First-principles data

Formula & Symmetry & System & Theory & Remark & Result & experimental value \\
\hline
hexagonal DyPt4In4 & No. 194 & - & r²SCAN & 4f levels left out & ΔE_hull 0.0 meV per atom; DOS(E_F) 0.36 per eV per atom; band-structure Sommerfeld coefficient γ_band 7.74 mJ/(mol K²); mass density 12.88 g/cm^3; formation energy with SOC -0.809 eV/atom & - \\
TiP-type HfP & P63/mmc & - & r²SCAN & - & ΔE_hull 0.0 meV per atom; E_coh 6.31 eV/atom; DOS(E_F) 0.27 per eV per atom; band-structure Sommerfeld coefficient γ_band 1.28 mJ/(mol K²); mass density 9.68 g/cm^3; formation energy with SOC -1.436 eV/atom & density = 9.78 g/cm³ (X-ray) \\
Cd4Cu2S5O & C2/m & at 5 GPa & PBEsol+DMFT & - & electronic heat capacity coefficient 2.10 mJ/(mol K²) & - \\
tetragonal lead tellurite (PbTeO3) & No. 76 & - & r²SCAN & - & S_vib at 50 K 24.0 J/(mol K); S_vib at 100 K 58.5 J/(mol K); S_vib at 200 K 111.5 J/(mol K); S_vib at 298 K 150.0 J/(mol K); S_vib at 600 K 228.0 J/(mol K); S_vib at 1000 K 289.5 J/(mol K) & - \\
ScZrCoZn & F-43m & - & r²SCAN & - & ΔE_hull 55 meV per atom; E_coh 4.29 eV/atom; DOS(E_F) 0.59 per eV per atom; band-structure Sommerfeld coefficient γ_band 5.52 mJ/(mol K²); mass density 6.24 g/cm^3 & - \\
tetragonal TiCuAl2 & No. 123 & in the TiPtAl2 lattice & PBEsol+DMFT & - & electronic heat capacity coefficient 7.172 mJ/(mol K²) & - \\
hexagonal La(BF4)3 & No. 176 & - & r²SCAN & - & constant-volume heat capacity at 50 K 80 J/(mol K); constant-volume heat capacity at 100 K 147 J/(mol K); constant-volume heat capacity at 200 K 226 J/(mol K); constant-volume heat capacity at 298 K 277 J/(mol K); constant-volume heat capacity at 600 K 350 J/(mol K); constant-volume heat capacity at 1000 K 379 J/(mol K) & - \\
Hf2PdGa & P4/mmm & - & r²SCAN & - & ΔE_hull 127 meV per atom; E_coh 5.43 eV/atom; DOS(E_F) 0.62 per eV per atom; band-structure Sommerfeld coefficient γ_band 5.88 mJ/(mol K²); mass density 12.38 g/cm^3; formation energy with SOC -0.517 eV/atom & - \\